DFT results

Crystal	Space group	Theory	Remark	Result
ZnBeTe2	P-4m2	DD-r²SCANH with spin-orbit coupling	-	excess of the least direct gap over the band gap by DD-r2SCANH 0.32 eV
Ti5Ga3S	P63/mcm	r2SCAN	-	elastic constant (C11) 270 GPa; elastic constant (C12) 74.5 GPa; elastic constant (C13) 61.0 GPa; elastic constant (C33) 235 GPa; elastic constant (C44) 87.4 GPa
Ag2HgGeSe2Te2	P1	vdW-DF-C09	doubtful: it includes the strain energy of another functional's geometry	energy of formation 0.02 eV per atom
Zr3CoNiAuAl3	P-6	r2SCAN	-	log moment slope with log volume 19.8; hydrostatic bulk modulus 140 GPa